First-principles data

Q: What does MACE-MPA-0 (machine-learned potential) give for Np2NSb (space group R-3m)?
A: The unit cell volume (hexagonal axes, Z = 3) is 241.9 Å³.

Task: estimate the GGA-PBEsol result for Rb2AgAuTe2 (space group P-6m2).
Answer: unit cell volume (Z = 1) 198.7 Å³

Q: What does r²SCAN give for Zr3Os3SiP2 (space group P-62m)?
A: The unit cell volume is 139.6 Å³, the number of atoms in the cell is 9 and the volume per atom is 15.51 Å³.

Task: estimate the GFN1-xTB (tight binding) result for ordered Sn0.125Si0.875C (space group Cm).
Answer: unit cell volume (32 atoms) 368.0 Å³

Q: What does MACE-MPA-0 (machine-learned potential) give for Sc2Pt2Ni2ZnIn (space group P-4m2)?
A: The unit cell volume is 127.7 Å³ and the number of formula units Z is 1.

Task: estimate the PET-OMat-S (machine-learned potential) result for Ti3Co (space group Immm).
Answer: unit cell volume 119.5 Å³ and number of atoms in the cell 8

Q: What does r²SCAN give for Dy5Cr(BO3)6 (space group P-3)?
A: The unit cell volume (Z = 1) is 337.8 Å³.

Q: What does MACE-MPA-0 (machine-learned potential) give for ordered Mg0.625Zn0.375Se (space group R3m)?
A: The unit cell volume (hexagonal axes, 48 atoms) is 982.9 Å³.

Q: What does GGA-PBEsol give for MnCoGe (space group P6_3/mmc)?
A: The unit cell volume is 70.29 Å³ and the number of atoms in the cell is 6.

Task: estimate the r²SCAN result for Mn2Ge (space group I4/mmm).
Answer: unit cell volume 177.7 Å³, number of formula units Z 4 and volume per atom 14.81 Å³

Task: estimate the r²SCAN result for Y2CoIrAl4 (space group Amm2).
Answer: unit cell volume 294.2 Å³ and number of formula units Z 2

Task: estimate the HSE06+D3 result for InTe (indium(II) telluride) (space group I4/mcm).
Answer: unit cell volume 476.5 Å³ and number of atoms in the cell 16

Q: What does GGA-PBE give for KSrMn2Sb4 (space group P4mm)?
A: The unit cell volume (Z = 1) is 237.1 Å³.

Task: estimate the LDA+U result for SrMoS4 (space group I4_1/a).
Answer: unit cell volume (24 atoms) 577.5 Å³

Q: What does r²SCAN+rVV10 give for CdIn2Te4 (cadmium indium telluride) (space group R-3m)?
A: The unit cell volume (hexagonal axes, 21 atoms) is 731.9 Å³.

Task: estimate the GGA-PBEsol result for AuAlF6 (space group R-3).
Answer: unit cell volume (hexagonal axes, 24 atoms) 296.7 Å³

Q: What does GGA-PBEsol give for TaNbC (space group P31m)?
A: The unit cell volume is 123.0 Å³ and the number of atoms in the cell is 9.

Q: What does r²SCAN give for La3ScN4 (space group Cmmm)?
A: The unit cell volume is 269.4 Å³ and the number of atoms in the cell is 16.

Q: What does GGA-PBEsol give for RhMn3Ag2 (space group Amm2) (remark: not the ground state)?
A: The unit cell volume (Z = 2) is 178.4 Å³ and the volume per atom is 14.86 Å³.

Q: What does r²SCAN give for Ni5Pd2 (space group Ibam)?
A: The unit cell volume is 340.8 Å³ and the number of formula units Z is 4.

Q: What does r²SCAN give for InTaF6 (space group P1)?
A: The unit cell volume (8 atoms) is 130.6 Å³ and the volume per atom is 16.33 Å³.

Q: What does r²SCAN give for InGaSb2 (space group Pmn2_1)?
A: The unit cell volume is 255.1 Å³, the number of formula units Z is 2 and the volume per atom is 31.88 Å³.

Task: estimate the LDA result for Ti2HfMoC4 (space group C2/m).
Answer: unit cell volume (16 atoms) 165.3 Å³ and volume per atom 10.33 Å³

Task: estimate the PBE0 result for chalcopyrite copper thiogallate.
Answer: unit cell volume 302.2 Å³ and number of atoms in the cell 16